[DFT (r2SCAN)] La1 Mn1 Ru1 Si2 in I-4m2, No. 119 (remark: metallic, and in good metals electrons carry most of the heat): bulk-to-shear modulus ratio = 1.54, longitudinal speed of sound = 5.84 km s⁻¹, speed of sound (transverse waves) = 3.44 km s⁻¹, average elastic wave velocity vm = 3.82 km s⁻¹, Debye temperature = 436 K, minimum lattice thermal conductivity κ_min = 1.0 W/mK
[hybrid DFT (HSE06)] Ag1 Hf1 In1 Zn1 in P4mm, No. 99: lowest optical phonon frequency at Γ (imaginary shown as negative) = 77.80 cm^-1
[DFT (r2SCAN)] Ga1 In3 P4 in Pm, No. 6, Ru_{Ga} center, 1 in 4: total magnetization of the cell = 0.926 μB, max. atomic spin moment ms = 0.386 μB
[DFT (r2SCAN)] F6 K1 Sr2 in Immm, No. 71: heat of formation = -3.46 eV/atom
[r2SCAN+U] Cu1 F6 Os1 in P-31c, No. 163: main component Vzz of the EFG tensor at Cu = -0.18 ×10²¹ V/m², modulus of the copper nuclear quadrupole coupling e²Qq/h = 0.955 MHz, main component Vzz of the EFG tensor at F = 14.7 ×10²¹ V/m², asymmetry parameter η of the F EFG tensor = 0.19
[r2SCAN+rVV10] As1 In1 S3 (103) surface in Pnma, No. 62, terminated by S over As, S, 2 S, InS2 and As: energy of occupied surface states above the valence band maximum = 0.19 eV, bulk CBM minus lowest unoccupied surface-state energy = 0.48 eV, direction-averaged surface stress (tensile positive) = 0.3 N/m
[hybrid DFT (HSE06)] O10 Sn3 Sr4 in I4/mmm, No. 139: calculated band-gap energy = 3.55 eV
[DFT (r2SCAN)] BaNi2Cu2Au2ZnSn2 in I4/mmm: heat of formation = -0.31 eV/atom
[DFT (r2SCAN)] Au1 Pt3 in Pm-3m, No. 221: volume-normalized absorption cross section of a small nanosphere in water (400–700 nm) = 15 μm²/μm³, volume-normalized absorption cross section of a small nanosphere in water (700–1350 nm) = 2.6 μm²/μm³
[DFT (r2SCAN)] In1 Ta1 Zn2 in P4/mmm, No. 123: Ta 5d orbital occupancy per atom = 4.8, Ta 5d-band center vs. EF (occupied states) = -2.35 eV, Zn 3d orbital occupancy per atom = 9.9, Zn 3d-band center vs. EF (occupied states) = -7.83 eV, In 5s orbital occupancy per atom = 1.3, In 5s-band center vs. EF (occupied states) = -7.02 eV
[DFT (r2SCAN)] O6 Pd1 Sr1 W1 in P312, No. 149 (remark: signs depend on the cell's orientation): SHG coefficient d22 = 5.46 pm/V
[DFT (r2SCAN)] Au1 In3 Ir2 Y3 in P-62m, No. 189: heat of formation = -0.81 eV/atom
[DD-r2SCANH] Ga1 In3 N5 Sc1 in R3m, No. 160, neutral V_{N} center (next to 1 Ga and 3 In), 30-atom cell: calculated max. energy gap near EF = 1.318 eV, calculated E_gap (HOMO-LUMO) = 0.000 eV
[SCAN+rVV10] Sb2 Te3 in P-3m1, No. 164, +3% uniaxial strain along [1-100], other dimensions held: total energy per atom referenced to zero strain = 6.078 meV atom⁻¹, applied uniaxial stress (σ > 0 for tension) = 1.909 GPa
[DFT (r2SCAN)] HfPdAg in I4mm (remark: metallic, and in good metals electrons carry most of the heat): bulk-to-shear modulus ratio = 2.61, longitudinal speed of sound = 4.32 km s⁻¹, speed of sound (transverse waves) = 2.17 km s⁻¹, average elastic wave velocity vm = 2.44 km s⁻¹, Debye temperature = 279 K, minimum lattice thermal conductivity κ_min = 0.71 W/mK
[r2SCAN+rVV10] LiTl3U3S8 in R-3m: ΔE_hull = 50 meV atom⁻¹, energy of cohesion = 4.76 eV/atom, ρ = 6.52 g/cc, energy of formation including the spin-orbit interaction = -1.308 eV/atom
[DFT (r2SCAN)] Al6 Ca4 O16 S1 in I-4, No. 82 (remark: has imaginary modes): wavenumber of the most imaginary phonon mode = -29 cm^-1, maximum phonon wavenumber = 1152 cm^-1, highest Γ-point LO phonon wavenumber = 1152 cm^-1
[DFT (r2SCAN)] Ru2 Sn1 Zn1 in Fm-3m, No. 225: mean Ru Bader volume = 16.9 Å^3, mean Zn Bader volume = 11.0 Å^3, mean Sn Bader volume = 14.8 Å^3
[a learned potential, harmonic, on a structure that the potential relaxed and DFT didn't] La3 Nd1 Ni2 O12 Ti2 in P-1, No. 2: minimum optical mode frequency at Γ from a machine-learning force field (MLFF, imaginary modes negative) = 62 cm^-1, highest zone-centre mode wavenumber from an ML force field neglecting LO/TO splitting = 750 cm^-1, lowest vibrational wavenumber among modes that double the unit cell (machine-learned force field, negative when imaginary) = 47 cm^-1, MLIP minimum phonon frequency ω_min (negative if imaginary, otherwise 0) = 0 cm^-1, highest phonon frequency from a machine-learned interatomic potential = 759 cm^-1, first moment of the normalised phonon DOS from a machine-learned potential = 327 cm^-1
[DFT (r2SCAN)] Bi2 Fe1 Mn1 O6 in P1, No. 1 (remark: the magnetic order is undecided): maximum atomic magnetic moment μ_max = 3.77 μB, net magnetization = 0.38 T, lowest energy among non-FM spin configurations, referenced to FM = -112 meV per magnetic atom
[r2SCAN+U] Ca3 Mo1 O6 in R-3c, No. 167: G = 52 GPa, Young's modulus (Y) = 132 GPa
[r2SCAN+rVV10] C9H10N2O4 in P-1, No. 2: cell volume per atom = 8.6 Å³ per atom
[DFT (r2SCAN)] 4H-SiC, V_{Si}-V_{Si} complex (remark: v_Si–v_Si(-1) can rearrange into a lower defect; v_Si–v_Si(-2) can rearrange into a lower defect; the host may rearrange around v_Si–v_Si(-1)): ε(1-/2-) − Ev = 1.41 eV
[DFT (r2SCAN)] Nb2NiZn in P4/mmm: G = 52.6 GPa, Young's modulus (Y) = 143 GPa, Poisson's coefficient ν = 0.36, ρ = 8.61 g/cc, B = 174 GPa, universal anisotropy index (5G_V/GR + KV/KR − 6) = 3.5